{"formula": "tetragonal AgInS2", "case": "Ag on the In site", "xc": "r2SCAN with HSE06 band edges", "remark": "further charges may be stable", "(−/2−) thermodynamic transition level above the valence band edge [eV]": 1.18, "(−/2−) thermodynamic transition level below the conduction band edge [eV]": 0.28}
{"formula": "AgGaSiS4", "sg": "I-4", "case": "Ho on Ag's site", "xc": "r2SCAN with HSE06 band edges", "remark": "4f levels left out", "(2+/0) thermodynamic transition level above the valence band edge [eV]": 2.16, "(2+/0) thermodynamic transition level below the conduction band edge [eV]": 1.40, "(0/2−) thermodynamic transition level above the valence band edge [eV]": 3.24, "(0/2−) thermodynamic transition level below the conduction band edge [eV]": 0.32}